Simulation summary

When Y₄Co₄Al in C2/m, #12 is calculated with r²SCAN (remark: metallic, and in good metals electrons carry most of the heat), the K/G is 2.91, the longitudinal wave speed cL is 4.39 km s⁻¹, the transverse wave speed cT is 2.13 km s⁻¹, the Debye velocity is 2.40 km s⁻¹, the Debye temperature is 264 K and the minimum lattice thermal conductivity is 0.66 W/mK.
When Ba₂Nb₅O₉ in P4/mmm, #123 is calculated with r²SCAN, the enthalpy of formation is -2.83 eV atom⁻¹.
We ran r²SCAN+rVV10 on BaGd₂Se₄ in Pnma, #62 and found that its effective mass of holes in the a direction is 0.41 m₀, its hole eff. mass (c direction) is 1.8 m₀ and its effective hole mass parallel to b is 2.1 m₀.
We ran dielectric-dependent PBE0 on a-HoO₀.₉₁N₀.₃₉ on silicon (remark: a learned potential made the glass; this method failed its lab check; 4f levels left out) and found that its calculated electronic band gap of the insulating layer is 3.429 eV.
When Sc₂Si₃ in Fdd2, #43 is calculated with linear response in r²SCAN, the λ is 0.36.
When the (012) surface of WFe3P2 in Pmn21 is calculated with r²SCAN, the surface formation energy is 2.12 J/m².
When alpha-CuMoO4 in P-1 is calculated with r²SCAN, the VBM offset between the two spin channels is 0.25 eV and the E_CBM(opposite spin) − E_CBM is 0.17 eV.
When Zr₆SbN in R3̄, #148 is calculated with r²SCAN, the resistivity–mean free path product along the worst axis is 31.6 ×10⁻¹⁶ Ω m².
We ran r²SCAN+rVV10 on RbRhIrSb₂ in I4̄m2, #119 and found that its real part of the relative permittivity at 633 nm is 8.9 and its ε2 at 633 nm is 15.
When SrYSi₄ in I4̄m2, #119 (lattice fixed to that of SrYAl₄) is calculated with r²SCAN, the DOS within ~0.2 eV of EF is 0.429 states/eV per atom.
When KCu₃O₂ in P3̄m1, #164 is calculated with HSE06, the mean atomic volume is 19.9 Å³ per atom.
We ran r²SCAN+rVV10 on PdSnSe₃ in C2/m, #12 and found that its elastic shear modulus is 12.6 GPa, its E-modulus is 32.9 GPa, its Poisson's ratio is 0.30, its mass per unit volume is 5.80 g/cc, its modulus of hydrostatic compression is 23.5 GPa and its elastic anisotropy (universal index) is 3.3.
We ran r²SCAN on CoPtGe2Si2 in R-3m and found that its mass per unit volume is 8.302 g/cc, its average nearest-neighbor distance ⟨dNN⟩ is 2.371 Å, its length of lattice vector a is 3.929 Å, its length of lattice vector c is 20.44 Å and its average nearest-neighbor distance at the 8-coordinate Pt site is 2.564 Å.
When a nickel monosilicide (001) (Pnma)/molybdenum disilicide (001) (I4/mmm) junction is calculated with r²SCAN+rVV10, the interfacial work of separation is 3.05 J/m², the minimum atom–atom distance between film and substrate is 2.28 Å and the contact potential difference Φ(film) − Φ(substrate) is -0.03 eV.
When C3H4N2OS in P21/c is calculated with r²SCAN+rVV10, the electron DOS effective mass is 4.4 m₀, the effective density of states in the conduction band at room temperature is 2.3e+20 cm⁻³, the energy separation between the two lowest conduction bands is 0.00 eV, the hole mass is 14 m₀, the mdh* is 11 m₀ and the NV (300 K) is 8.9e+20 cm⁻³.
We ran r²SCAN on Ba₇Mg in Fm3̄m, #225 and found that its nearest-neighbour Ba–Ba distance is 4.38 Å and its Ba–Mg nearest-neighbor distance is 4.38 Å.
When Pm-3m TiTc(100) on Pnma BiF3(010) is calculated with r²SCAN+rVV10, the minimum atom–atom distance between film and substrate is 1.95 Å and the potential step due to the interface dipole is -1.80 eV.
We ran r²SCAN+U on Ru₂VO₆ in Pc, #7 and found that its calculated direct band gap is 0.24 eV.
We ran r²SCAN on Rh₃Pb₂S₂ in R3̄m, #166 and found that its elastic shear modulus is 45.2 GPa, its E-modulus is 117 GPa, its Poisson's ratio is 0.30, its mass per unit volume is 9.82 g/cc, its modulus of hydrostatic compression is 94.6 GPa and its elastic anisotropy (universal index) is 0.07. Measurements on it find a density of 9.74 g/cm³ (rhodplumsite).
We ran r²SCAN on MgFe6Ga6 in Immm and found that its magnesium electric field gradient (Vzz) is -0.50 ×10²¹ V/m², its Mg quadrupolar asymmetry parameter ηQ is 0.60, its magnitude of CQ(Mg) is 2.40 MHz and its highest ν_NQR(Mg) is 0.678 MHz.
We ran r²SCAN+rVV10 on a (110) slab of SrLa₃Te₄ in Cmmm, #65 (2 Te termination above 2 La) and found that its work function Φ is 4.99 eV.
We ran r²SCAN on La₂ZnO₂ in I4/mmm, #139 and found that its ρ(300 K) for 8 nm × 8 nm wire (r2SCAN, SOC-corrected where applicable) is 55.6 μΩ cm, its τ_Drude (300 K, r2SCAN, SOC-corrected where applicable) is 6.3 fs, its ρph(77 K) from Ziman's formula (r2SCAN, with any SOC correction) is 13.06 μΩ cm, its Drude plasma frequency from r2SCAN, SOC-corrected where applicable is 3.45 eV, its phonon-limited (1/ρ)(dρ/dT) at room temperature is 0.355 % per K and its r2SCAN electrical resistivity anisotropy ratio (max/min, including any SOC correction) is 5.06.
When GdNi₃ in R3̄m, #166 is calculated with r²SCAN, the plasma energy ħω_p is 2.74 eV, the r.m.s. Fermi speed is 2.43 ×10⁵ m/s, the product of electrical resistivity ρ and carrier mean free path λ is 17.5 ×10⁻¹⁶ Ω m², the min. plasma freq. is 2.46 eV, the maximum plasma energy ħω_p is 2.87 eV and the best-axis ρλ is 16.8 ×10⁻¹⁶ Ω m².
We ran r²SCAN+rVV10 shifted to the HSE06 gap on GaAlP2S8 in P222 and found that its refractive index for 589 nm light polarised parallel to the a-axis is 2.18, its refractive index nb at 589 nm is 2.22 and its refractive index nc at 589 nm is 2.08.